First-principles data

## monoclinic Fe₂HfP₂ (P2₁/m)
r²SCAN results
magnetic moment per atom: 0.00 Bohr magnetons per atom

## orthorhombic GaIn₂Mg₃ (Cmmm)
r²SCAN results
avg. Bader vol. (Mg): 7.7 Å^3
avg. Bader vol. (In): 36.1 Å^3
avg. Bader vol. (Ga): 32.7 Å^3

## triclinic C₁₁H₁₀BrN₃O (P-1)
r²SCAN+rVV10 results
E(VB) − E(VB−1): 0.02 eV

## orthorhombic Ga₂Ag₃Ca (Cmmm), +2% (001) biaxial strain, out-of-plane dimension fixed
MACE-MPA-0 (machine-learned potential) results
lowest q = 0 optical phonon frequency ν_opt (minus sign if imaginary): 29.77 cm⁻¹

## monoclinic BiCuAg (C2/m)
r²SCAN results
lowest q = 0 optical phonon frequency ν_opt (minus sign if imaginary): 42.81 cm⁻¹

## tetragonal Zr₂Sr₂Sb₂OF₂ (I4/mmm)
r²SCAN results
ω_p: 0.79 eV
root-mean-square Fermi velocity: 2.44 ×10⁵ m/s
product of resistivity and mean free path: 233 ×10⁻¹⁶ Ω m²
lowest free-carrier plasma energy: 0.15 eV
plasma frequency along the direction where it is highest: 0.97 eV
ρλ product along the best axis: 159 ×10⁻¹⁶ Ω m²

## monoclinic HfTl₂Se₃ (P2₁/m), F replacing Se, Wyck. 2e, frac. coords [0.13, 0.25, 0.69]
r²SCAN+rVV10 with HSE06 band edges results
(+/0) donor level above the valence band: 1.01 eV
donor ionization energy (+/0): 0.01 eV

## Ru2AlSn (P4/mmm)
r²SCAN results
avg. Bader vol. (Ru): 19.5 Å^3
avg. Bader vol. (Al): 5.6 Å^3
avg. Bader vol. (Sn): 14.4 Å^3

## LaCoRh2Ga4 (R-3m)
r²SCAN results
absolute value of eQV_zz/h at the cobalt nucleus: 12.6 MHz
highest NQR transition frequency for Co: 2.70 MHz
V_zz at the Rh nucleus: -0.88 ×10²¹ V/m²
asymmetry parameter of the electric field gradient at Rh: 0.25

## triclinic Ga₂La₁₃ (P-1)
r²SCAN results
formation energy from the elements: -0.16 eV atom⁻¹

## monoclinic ordered In₀.₅Al₀.₅F₂ (C2/m)
r²SCAN+rVV10 results
E_hull: 76 meV atom⁻¹
E_coh per atom: 4.82 eV atom⁻¹
crystallographic density D_x: 4.03 g/cm^3

## ScAs/AlGaAs₂ (001)
r²SCAN results
interface energy E_int: 0.913 J/m²

## tetragonal Cu₉MnNb₂ (P4/mmm), lattice parameters set to Nb₂MnPt₉ values
PBEsol+DMFT results
maximum long-time d-shell magnetic moment in the paramagnetic phase: 3.724 Bohr magnetons
largest instantaneous d-shell magnetic moment: 3.794 Bohr magnetons

## rhombohedral NiMnTe (R3m)
PBEsol results
formation energy from the elements: -0.08 eV atom⁻¹

## Im-3m Mo(100) on R-3c Al2O3(01-12)
r²SCAN+rVV10 results
remark: this method failed a lab check: work of separation
work of separation: 1.98 J/m²

## triclinic RuCaSiSe₅ (P1)
r²SCAN results
average volume per atom: 24.5 Å³/atom